First-principles data

Am2Ge [#189] was studied in r2SCAN, where its energy above the convex hull equals 12 meV atom⁻¹, its cohesion energy equals 3.44 eV/atom, its total DOS at the Fermi energy equals 0.81 per eV per atom, its bare Sommerfeld coefficient equals 5.73 mJ/(mol K²), its D_calc equals 11.34 g/cm^3 and its formation enthalpy with spin-orbit coupling equals -0.644 eV/atom.

Na2CdCl4 [#55] was studied in r2SCAN, where its heat capacity at 50 K and constant volume equals 63.7 J/(mol K), its heat capacity at 100 K and constant volume equals 124.6 J/(mol K), its heat capacity at 200 K and constant volume equals 158.9 J/(mol K), its heat capacity at 298 K and constant volume equals 167.3 J/(mol K), its heat capacity at 600 K and constant volume equals 172.9 J/(mol K) and its heat capacity at 1000 K and constant volume equals 173.6 J/(mol K).

Within r2SCAN, AgCu2SbS4 [I-42m] is found to have a Cp(300 K) of 188.0 J/(mol K) and a gravimetric heat capacity (T = 300 K) of 0.387 J/(g K).

Experimentally, Zn (P63/mmc) has a standard entropy of 41.63 J/(mol K) (hcp, 298 K). Within r2SCAN, hexagonal close-packed zinc (Zn) is found to have a lattice vibrational entropy at 50 K of 5.7 J/(mol K), a lattice vibrational entropy at 100 K of 16.2 J/(mol K), a lattice vibrational entropy at 200 K of 31.0 J/(mol K), a lattice vibrational entropy at 298 K of 40.4 J/(mol K), a lattice vibrational entropy at 600 K of 57.6 J/(mol K) and a lattice vibrational entropy at 1000 K of 70.2 J/(mol K).

MgPt2Zn6 [C2/m] was studied in r2SCAN, where its energy above the convex hull equals 32 meV atom⁻¹, its cohesion energy equals 2.86 eV/atom, its total DOS at the Fermi energy equals 0.22 per eV per atom, its bare Sommerfeld coefficient equals 4.59 mJ/(mol K²), its D_calc equals 10.4 g/cm^3 and its formation enthalpy with spin-orbit coupling equals -0.409 eV/atom.

Within r2SCAN, TaNi6Zn [#123] is found to have an energy above the convex hull of 0.0 meV atom⁻¹, a cohesion energy of 4.94 eV/atom, a total DOS at the Fermi energy of 0.52 per eV per atom, a bare Sommerfeld coefficient of 9.76 mJ/(mol K²), a D_calc of 10.84 g/cm^3 and a formation enthalpy with spin-orbit coupling of -0.271 eV/atom.

Zr6SnC [#148] was studied in r2SCAN, where its energy above the convex hull equals 79 meV atom⁻¹, its cohesion energy equals 6.04 eV/atom, its total DOS at the Fermi energy equals 0.91 per eV per atom, its bare Sommerfeld coefficient equals 17.04 mJ/(mol K²), its D_calc equals 6.69 g/cm^3 and its formation enthalpy with spin-orbit coupling equals -0.417 eV/atom.

Ni2In3 in which Fe and Ga respectively replace 1 of 8 Ni and 4 of 12 In atoms was studied in r2SCAN, where its volume change on formation from the elements equals -12.27 %, its formation energy relative to the pure elements equals -0.2223 eV/atom and its reaction energy for formation from competing phases equals 0.0472 eV/atom.